DFT results

## Sc$_2$TiZnO [#123]
DFT-r2SCAN results
L* (CIELAB colour): 78
redness (a*): 2
yellowness (b*): 4
CIELAB chroma: 4

## Fe$_3$Ni [#223]
DFT-r2SCAN results
L* (CIELAB colour): 82
redness (a*): 1
yellowness (b*): 1
CIELAB chroma: 1

## Ta$_2$Nb$_3$B$_6$ [#65]
DFT-r2SCAN results
L* (CIELAB colour): 77
redness (a*): 1
yellowness (b*): 5
CIELAB chroma: 5

## BaIr4Ge6 [Fmm2]
DFT-r2SCAN results
L* (CIELAB colour): 75
redness (a*): 0.00
yellowness (b*): 0.00
CIELAB chroma: 0.00

## MgScSe$_2$ [#164]
DFT-r2SCAN results
L* (CIELAB colour): 33
redness (a*): 4
yellowness (b*): -20
CIELAB chroma: 20

## SrPdZn [#62]
DFT-r2SCAN results
L* (CIELAB colour): 83
redness (a*): -4
yellowness (b*): 8
CIELAB chroma: 10

## Mg$_7$Rh [#166]
DFT-r2SCAN results
L* (CIELAB colour): 87
redness (a*): 1
yellowness (b*): 0.00
CIELAB chroma: 1

## HoPdTl [#189]
DFT-r2SCAN results
L* (CIELAB colour): 78
redness (a*): -4
yellowness (b*): 7
CIELAB chroma: 8

## CaC$_6$ [#166]
DFT-r2SCAN results
L* (CIELAB colour): 85
redness (a*): 3
yellowness (b*): 5
CIELAB chroma: 6

## Ti$_8$FeZn$_3$ [#123]
DFT-r2SCAN results
L* (CIELAB colour): 80
redness (a*): 1
yellowness (b*): 3
CIELAB chroma: 3

## Ca$_2$AuGe [#11]
DFT-r2SCAN results
L* (CIELAB colour): 78
redness (a*): -1
yellowness (b*): 7
CIELAB chroma: 7

## LaSnOTe$_2$ [#129]
r²SCAN+rVV10 results
L* (CIELAB colour): 68
redness (a*): -13
yellowness (b*): 11
CIELAB chroma: 17

## MgAg2Au6 [C2/m]
DFT-r2SCAN results
L* (CIELAB colour): 90
redness (a*): 4
yellowness (b*): 16
CIELAB chroma: 16

## Mg$_2$TaIr$_3$ [#65]
DFT-r2SCAN results
L* (CIELAB colour): 75
redness (a*): 3
yellowness (b*): 2
CIELAB chroma: 3

## La6As5S [C2/m]
r²SCAN+rVV10 results
L* (CIELAB colour): 63
redness (a*): 2
yellowness (b*): 2
CIELAB chroma: 3

## Ca3PdZn [P21/m]
DFT-r2SCAN results
L* (CIELAB colour): 84
redness (a*): 0.00
yellowness (b*): 11
CIELAB chroma: 11

## V$_5$CP$_2$ [#55]
DFT-r2SCAN results
L* (CIELAB colour): 81
redness (a*): 0.00
yellowness (b*): 2
CIELAB chroma: 2

## TaNi$_6$Ga [#187]
DFT-r2SCAN results
L* (CIELAB colour): 81
redness (a*): 2
yellowness (b*): 1
CIELAB chroma: 2

## Ca$_2$PdN [#63]
DFT-r2SCAN results
L* (CIELAB colour): 69
redness (a*): -3
yellowness (b*): 14
CIELAB chroma: 15

## Ag$_3$TiTe$_4$ [#215]
r²SCAN+rVV10 results
L* (CIELAB colour): 65
redness (a*): -9
yellowness (b*): 14
CIELAB chroma: 17

## Ni$_9$InSi$_2$ [#123]
DFT-r2SCAN results
L* (CIELAB colour): 86
redness (a*): -2
yellowness (b*): 7
CIELAB chroma: 7

## NbGe [P213]
DFT-r2SCAN results
L* (CIELAB colour): 75
redness (a*): 3
yellowness (b*): 4
CIELAB chroma: 5

## ScAu$_2$Sn [#63]
DFT-r2SCAN results
L* (CIELAB colour): 81
redness (a*): 2
yellowness (b*): 1
CIELAB chroma: 3

## La$_6$YAg$_5$ [#65]
DFT-r2SCAN results
L* (CIELAB colour): 82
redness (a*): -1
yellowness (b*): 10
CIELAB chroma: 10